## MnRuIrAl (F-43m, No. 216)
r²SCAN results
net moment: 0.00 μB/formula unit

## RhWO4 (Cmmm, No. 65)
r2SCAN+U results
magnetic moment: 0.00 μB/formula unit

## Mn2Ti3N5 (P4/mmm, No. 123)
r²SCAN results
magnetic moment per formula unit: 1.74 μB

## Fe6PdSn4 (R-3m, No. 166)
GGA-PBEsol results
remark: another spin order may be lower
total magnetic moment: 12.01 μB per formula unit

## LuCuO3 (Pnma, No. 62)
r2SCAN+U results
total spin moment per formula unit: 0.00 μB

## Bi4Fe3CrO12 (P1, No. 1)
r²SCAN results
total magnetic moment per formula unit: 2.0 μB

## CsK2CuSi4 (Ama2)
r²SCAN results
net moment per formula unit: 0.00 μB

## TiV2O7 (C2/c, No. 15)
r2SCAN+U results
magnetic moment: 0.00 μB/formula unit

## SrRuF5 (C2/c, No. 15)
r²SCAN results
magnetic moment per formula unit: 1.00 μB

## Ni3GeH (Pm-3m, No. 221)
r²SCAN results
remark: the magnetic order is undecided
magnetic moment: 0.18 μB/formula unit

## CdMn2O4 (I41/amd, No. 141)
r2SCAN+rVV10 results
total magnetic moment: 0.00 μB per formula unit

## PdNi9Al2 (P4/mmm, No. 123)
rSCAN results
magnetic moment per formula unit: 3.93 μB

## U3Ni4Ge4 (Immm, No. 71)
r²SCAN results
magnetic moment: 0.00 μB/formula unit

## CrFe (P4/nmm, No. 129)
r²SCAN results
total magnetic moment: 0.00 μB per formula unit

## Fr2KCrF6 (Fm-3m)
r2SCAN+U results
total magnetic moment: 3.0 μB/formula unit

## RbCr2F7 (P2/m)
r²SCAN results
total magnetic moment: 0.00 μB per formula unit

## LaCu4Zn2 (I4/mmm, No. 139)
r²SCAN results
total magnetic moment: 0.00 μB per formula unit

## Mg3MoO6 (R-3)
r²SCAN results
total magnetic moment per formula unit: 0.00 μB

## CuReO4 (P3121)
r²SCAN results
net moment m per formula unit: 0.00 μB

## Fe5Co2Ni (R3m, No. 160)
GGA-PBEsol results
remark: another spin order may be lower
magnetic moment: 16.84 μB/formula unit

## Ti2Co21B6 (Fm-3m, No. 225)
r²SCAN results
total spin moment per formula unit: 25.60 μB

## YBiSc2(BO3)4 (P1, No. 1)
r²SCAN results
total magnetic moment: 0.00 μB per formula unit

## CoPt (R-3m, No. 166)
GGA-PBE results
net moment: 2.09 μB/formula unit

## VRhGa2 (Fm-3m, No. 225)
r²SCAN results
total spin moment per formula unit: 2.66 μB